lithium manganese palladium germanide LiMnPdGe (space group #216), transition: Curie by PBE force theorem, Monte Carlo => Curie temperature from the magnetic force theorem 753 K
Co6Rh (space group R-3), transition: Curie by PBE force theorem, Monte Carlo => Curie temperature from the magnetic force theorem 1233 K